DFT results

| Crystal | Symmetry | Functional | Remark | Result |
|---|---|---|---|---|
| AlOPZn | Pca2_1, no. 29 | PBEsol | - | unit cell volume (16 atoms) 245.9 Å³ |
| GeP3Pt4Sr4 | P2_1, no. 4 | r2SCAN | - | unit cell volume (Z = 2) 537.1 Å³; volume per atom 22.38 Å³ |
| FrLuS2 | P63/mmc | r2SCAN | - | unit cell volume 228.6 Å³; number of atoms in the cell 8; volume per atom 28.58 Å³ |
| thallium arsenic selenide | R3m, no. 160 | PBE | - | unit cell volume (hexagonal axes, 21 atoms) 669.0 Å³ |
| BiLi2PPb | P4mm, no. 99 | PBEsol | - | unit cell volume 119.2 Å³; number of formula units Z 1; volume per atom 23.85 Å³ |
| thallium carbonate | C2/m, no. 12 | SevenNet-l3i5 (machine-learned potential) | - | unit cell volume (24 atoms) 491.6 Å³ |
| FeCrBr6 | Fdd2 | r2SCAN+rVV10 | - | unit cell volume (64 atoms) 1714 Å³ |
| Zr3Ni4Zn2 | C2/m | r2SCAN | - | unit cell volume 273.3 Å³; number of formula units Z 2; volume per atom 15.18 Å³ |
| Al2As5GaIn3P | Cm, no. 8 | PET-OMAD-S (machine-learned potential) | - | unit cell volume 598.4 Å³; number of formula units Z 2 |
| BHfRh3 | Pm-3m, no. 221 | N12-SX | - | unit cell volume 68.61 Å³; number of atoms in the cell 5; volume per atom 13.72 Å³ |
| Sb2SnTe4 | R-3m, no. 166 | r2SCAN+rVV10 | - | unit cell volume (hexagonal axes, Z = 3) 687.8 Å³ |
| Al4Ni2PdRu | R-3m, no. 166 | r2SCAN | - | unit cell volume (hexagonal axes, Z = 3) 307.4 Å³ |
| ClIIn2 | Amm2, no. 38 | LDA | - | unit cell volume 243.2 Å³; number of formula units Z 2; volume per atom 30.41 Å³ |
| Fe6Ga2B | P-3m1 | r2SCAN | - | unit cell volume (9 atoms) 104.9 Å³ |
| AlMg3N4Sc | Pnnm, no. 58 | r2SCAN | - | unit cell volume 433.4 Å³; number of formula units Z 4; volume per atom 12.04 Å³ |
| MgMnScO4 | Cm | r2SCAN+U | - | unit cell volume 317.0 Å³; number of formula units Z 4 |
| cubic indium phosphide | F-43m, no. 216 | r2SCAN | - | unit cell volume (8 atoms) 205.7 Å³ |
| AsIr2LuSbV | P-4m2, no. 115 | HSE06 | - | unit cell volume (Z = 1) 113.3 Å³ |
| In2Sn | C2/m | HSE06 | doubtful: it relaxed to a cell whose proportions differ from the given one's by over 8% | unit cell volume (Z = 4) 322.0 Å³; volume per atom 26.83 Å³ |
| CaGa10Ru4Sr | C2/m, no. 12 | PET-MAD-S 1.6 (machine-learned potential) | - | unit cell volume (32 atoms) 588.8 Å³ |
| CaO12Sn3Ti4 | Pmmn, no. 59 | r2SCAN | - | unit cell volume 1087 Å³; number of formula units Z 4; volume per atom 13.59 Å³ |
| LaN2Sc | P3m1, no. 156 | r2SCAN | - | unit cell volume 177.5 Å³; number of atoms in the cell 12; volume per atom 14.79 Å³ |
| F7ScZn2 | I4/mmm, no. 139 | r2SCAN | - | unit cell volume (40 atoms) 1006 Å³ |
| CsLiSeTe | P3m1, no. 156 | HSE06 | - | unit cell volume 147.8 Å³; number of atoms in the cell 4 |